According to r2SCAN+rVV10 with HSE06 band edges, the tetragonal AgTcO₄(001)/tetragonal Cu₂ZnGeS₄(001) interface has a valence band lineup (AgTcO₄ measured from Cu₂ZnGeS₄) of -1.65 eV and a conduction band lineup (AgTcO₄ measured from Cu₂ZnGeS₄) of -0.79 eV.
At the r²SCAN level, Pd₄Pt₃Cu₂ [C2/m] shows a d_NN(Pd–Cu) of 2.64 angstrom, a d_NN(Pt–Cu) of 2.64 angstrom, a closest Pt–Pt contact distance of 2.68 angstrom and a d_NN(Pd–Pt) of 2.69 angstrom.
At the r²SCAN level, SrAgBiF₆ [P4₂nm] shows an electron effective mass for density of states calculations of 6.0 m_e, a conduction band effective density of states N_c at 300 K of 3.7e+20 per cm³, an energy separation to the next conduction band of 0.00 eV, a hole effective mass of 14 m_e, a hole density-of-states effective mass of 15 m_e and a N_v at 300 K of 1.4e+21 per cm³.
According to PBEsol+DMFT, Sr₂CuCoSi₂ [P-4m2] has a largest screened d-shell local moment in the paramagnetic phase of 0.381 Bohr magnetons, a maximum short-time (τ = 0) d-shell moment of 1.421 Bohr magnetons and a quasiparticle mass renormalization of 1.325.
At the HSE06 + SOC level, free carriers (electrons) in YAlWO₆ [P-31c] shows a thermoelectric power at 600 K and a carrier density of 1e+18 cm⁻³ of -644 μV/K, a thermoelectric power at 600 K and a carrier density of 1e+19 cm⁻³ of -446 μV/K, a thermoelectric power at 600 K and a carrier density of 1e+20 cm⁻³ of -258 μV/K and a thermoelectric power at 600 K and a carrier density of 1e+21 cm⁻³ of -116 μV/K.
At the r²SCAN level, Ca₄MgZnGa₂ [R-3m] shows a C_abs/V of a small sphere in water (400–700 nm) of 22 μm²/μm³ and a C_abs/V of a small sphere in water (700–1350 nm) of 7.5 μm²/μm³.
According to r²SCAN, LiBa2ReN4 [P21/m] has an average Bader volume per Li atom of 3.4 Å3, an average Bader volume per Ba atom of 25.0 Å3, an average Bader volume per Re atom of 12.5 Å3 and an average Bader volume per N atom of 18.1 Å3.
According to HSE06+D3, C₈H₄N₂Se₂ [P2₁/c] (using the C₈H₄N₂S₂ cell parameters) (remark: doubtful) has a m_e* of 5.42 m_e.
According to RPA+ on r2SCAN's orbitals, silicon hopping between interstitial positions in bixbyite yttrium oxide (q = 0) (remark: this method missed its lab check) has an activation energy for 3D migration of 1.50 eV.
At the r2SCAN+U+rVV10 shifted to the HSE06 gap level, RbCuVCl₆ [C2] shows a long-wavelength index of refraction of 1.78, an electronic dielectric constant of 3.18, an index of refraction at 589 nm of 1.85, a birefringence Δn at long wavelengths of 0.144, a 589 nm birefringence of 0.192 and an optical absorption edge at 1 μm⁻¹ (direct transitions only) of 2.62 eV.
As measured, Zn2TiO4 (cubic inverse spinel, Fd-3m) has an optical gap of 3.44 eV (direct Tauc plot, phase assigned within multiphase powder, diffuse reflectance Tauc plot). At the DD-r2SCANH with spin-orbit coupling level, ordered inverse spinel zinc orthotitanate shows a theoretical band gap E_g of 4.81 eV.
At the HSE level, In₂GeSTe₂ [Fmm2] shows a theoretical band gap E_g of 0.00 eV.